Calculated properties

At the r2SCAN level, Ca2RhPt3Ga4 in P-4m2 shows a volume-normalized absorption cross section of a small nanosphere in water (400–700 nm) of 23 μm²/μm³ and a volume-normalized absorption cross section of a small nanosphere in water (700–1350 nm) of 4.9 μm²/μm³.
At the r2SCAN level, LaCuAsO in P4/nmm shows a volume-normalized absorption cross section of a small nanosphere in water (400–700 nm) of 5.6 μm²/μm³ and a volume-normalized absorption cross section of a small nanosphere in water (700–1350 nm) of 15 μm²/μm³.
According to r2SCAN, hexagonal Ta$_2$Ni$_3$Ge in P6$_3$/mmc has a volume-normalized absorption cross section of a small nanosphere in water (400–700 nm) of 13 μm²/μm³ and a volume-normalized absorption cross section of a small nanosphere in water (700–1350 nm) of 3.9 μm²/μm³.
According to r2SCAN, rhombohedral Ca$_3$Ni$_2$Zn$_7$ in R$\bar{3}$m has a volume-normalized absorption cross section of a small nanosphere in water (400–700 nm) of 20 μm²/μm³ and a volume-normalized absorption cross section of a small nanosphere in water (700–1350 nm) of 4.3 μm²/μm³.
At the r2SCAN level, rhombohedral Sc$_3$C$_2$ in R$\bar{3}$c shows a volume-normalized absorption cross section of a small nanosphere in water (400–700 nm) of 17 μm²/μm³ and a volume-normalized absorption cross section of a small nanosphere in water (700–1350 nm) of 5.5 μm²/μm³.
According to r2SCAN, tetragonal CaCu$_2$Al$_2$ in P4/nmm has a volume-normalized absorption cross section of a small nanosphere in water (400–700 nm) of 29 μm²/μm³ and a volume-normalized absorption cross section of a small nanosphere in water (700–1350 nm) of 3.7 μm²/μm³.
At the r2SCAN level, tetragonal Hf$_5$Co$_2$Au in I4/mcm shows a volume-normalized absorption cross section of a small nanosphere in water (400–700 nm) of 14 μm²/μm³ and a volume-normalized absorption cross section of a small nanosphere in water (700–1350 nm) of 4.7 μm²/μm³.
At the r2SCAN level, LaNiIrSnP in P4/nmm shows a volume-normalized absorption cross section of a small nanosphere in water (400–700 nm) of 14 μm²/μm³ and a volume-normalized absorption cross section of a small nanosphere in water (700–1350 nm) of 5.4 μm²/μm³.
According to r2SCAN, monoclinic MgZn$_2$Al$_6$ in C2/m has a volume-normalized absorption cross section of a small nanosphere in water (400–700 nm) of 3.7 μm²/μm³ and a volume-normalized absorption cross section of a small nanosphere in water (700–1350 nm) of 1.2 μm²/μm³.
According to r2SCAN, hexagonal Ca$_3$PdSn$_5$ in P$\bar{6}$2m has a volume-normalized absorption cross section of a small nanosphere in water (400–700 nm) of 15 μm²/μm³ and a volume-normalized absorption cross section of a small nanosphere in water (700–1350 nm) of 5.9 μm²/μm³.
According to r2SCAN, tetragonal Sr$_2$Rh$_3$AuSn$_4$ in P$\bar{4}$m2 has a volume-normalized absorption cross section of a small nanosphere in water (400–700 nm) of 32 μm²/μm³ and a volume-normalized absorption cross section of a small nanosphere in water (700–1350 nm) of 6.1 μm²/μm³.
According to r2SCAN, tetragonal YFe$_2$B$_2$C in I4/mmm has a volume-normalized absorption cross section of a small nanosphere in water (400–700 nm) of 16 μm²/μm³ and a volume-normalized absorption cross section of a small nanosphere in water (700–1350 nm) of 6.9 μm²/μm³.